First-principles data

## HfO₉Rb₂Si₃ [P6₃/m]
r2SCAN results
energy above hull: 0.0 meV/atom
cohesive energy: 6.25 eV/atom
density: 4.36 g/cm³
formation energy with spin-orbit coupling: -3.088 eV/atom